Computed values

| Formula | Space group | Theory | Remark | Result |
|---|---|---|---|---|
| YCu2PbP2 | P-3m1 | DFT-r2SCAN | - | unit cell volume 113.1 Å³; number of formula units Z 1; volume per atom 18.85 Å³ |
| AgInAl2Te4 | I-4 | DFT-r2SCAN | doubtful: it relaxed to a cell whose proportions differ from the given one's by over 8% | unit-cell volume 511.8 Å³; number of atoms in the cell 16 |
| PtTl2 | I4/mcm | DFT-r2SCAN | - | unit cell volume (Z = 4) 271.1 Å³; volume per atom 22.59 Å³ |
| alpha-quartz GeO2 | P3121 | DFT-PBEsol | - | unit cell volume 122.6 Å³; number of atoms in the cell 9; volume per atom 13.62 Å³ |